Simulation summary

orthorhombic RuCoPtPd [Pmmm, no. 47] by PET-OMat-S (machine-learned potential) => bulk modulus 204 GPa
trigonal NaTlCu<sub>2</sub>Te<sub>2</sub> [P-3m1, no. 164] by PET-OMAD-S (machine-learned potential) => bulk modulus 37 GPa
tetragonal Ba<sub>2</sub>SrGa<sub>2</sub>O<sub>6</sub> [I4/mmm, no. 139] by r2SCAN => bulk modulus 113 GPa
trigonal Fe<sub>5</sub>Ge [P-3m1, no. 164] by PET-OMat-S (machine-learned potential) => bulk modulus 139 GPa
Sr4PdGa3 [Pmm2] by r2SCAN => bulk modulus 34 GPa
orthorhombic Mn<sub>5</sub>Co<sub>6</sub>Ge [Immm, no. 71] by r2SCAN => bulk modulus 207 GPa
tetragonal SrMgLiSi<sub>2</sub> [P4<sub>2</sub>/mmc, no. 131] by PET-OMat-S (machine-learned potential) => bulk modulus 45 GPa
cubic V<sub>6</sub>RuCo [Pm-3, no. 200] by PBEsol => bulk modulus 235 GPa
monoclinic TiV<sub>6</sub>Mn<sub>2</sub> [C2/m, no. 12] by PET-OMat-S (machine-learned potential) => bulk modulus 188 GPa
tetragonal TaRu<sub>2</sub>Rh [P4/mmm, no. 123] by r2SCAN => bulk modulus 296 GPa
tetragonal Y<sub>3</sub>Pd<sub>2</sub>Ga [P4/mmm, no. 123] by r2SCAN => bulk modulus 86 GPa
orthorhombic Ti<sub>6</sub>MnCo<sub>5</sub> [Immm, no. 71] by r2SCAN => bulk modulus 161 GPa
SmIr2P2 [P4/nmm] by r2SCAN => bulk modulus 199 GPa
orthorhombic TiCoP [Pnma, no. 62] by r2SCAN => bulk modulus 226 GPa
cubic Sc<sub>2</sub>RuAg [Fm-3m, no. 225] by r2SCAN => bulk modulus 122 GPa
rhombohedral SrPtBr<sub>6</sub> [R-3, no. 148] by HSE06 => bulk modulus 20 GPa
Ce2Nd2O7 [Fd-3m] by r2SCAN+rVV10 => bulk modulus 149 GPa
tetragonal Cu<sub>2</sub>HgSiS<sub>4</sub> [I-42m, no. 121] by PET-MAD-S 1.6+D3(BJ) (machine-learned potential) => bulk modulus 79 GPa
hexagonal aluminum diboride [P6/mmm, no. 191] by PET-OMAD-S (machine-learned potential) => bulk modulus 185 GPa; vs measured: bulk modulus 170 GPa
thiospinel copper thiochromite by r2SCAN => bulk modulus 98 GPa
Bi2Pd [I4/mmm] by PET-OMAD-S (machine-learned potential) => bulk modulus 55 GPa
tetragonal HfTaSi [P4/mbm, no. 127] by PBEsol => bulk modulus 183 GPa
tetragonal Sc<sub>2</sub>TiN<sub>3</sub> [I4/mmm, no. 139] by r2SCAN => bulk modulus 235 GPa
tetragonal Y<sub>2</sub>IrCo [P4/mmm, no. 123] by PET-OMat-S (machine-learned potential) => bulk modulus 108 GPa
tetragonal Mn<sub>5</sub>Pd<sub>4</sub>Au [P4/mmm, no. 123] by r2SCAN => bulk modulus 137 GPa
hexagonal Sc<sub>3</sub>Cu<sub>2</sub>Ag<sub>3</sub> [P-62m, no. 189] by r2SCAN => bulk modulus 92 GPa
cubic HfRhCuIn [F-43m, no. 216] by r2SCAN => bulk modulus 161 GPa
hexagonal Ta<sub>2</sub>VMoC<sub>4</sub> [P6<sub>3</sub>/mmc, no. 194] by r2SCAN => bulk modulus 314 GPa
rhombohedral LiYTe<sub>2</sub> [R-3m, no. 166] by PBEsol => bulk modulus 37 GPa
monoclinic Y<sub>2</sub>WMoSi<sub>2</sub>C [Cm, no. 8] by PET-OMAD-S (machine-learned potential) => bulk modulus 142 GPa
tetragonal Ca<sub>3</sub>BN<sub>3</sub> [P4/mmm, no. 123] by r2SCAN+rVV10 => bulk modulus 90 GPa
CdIn2Se4 [P-42m], on the lattice of MgIn2Se4 by PBEsol => bulk modulus 35 GPa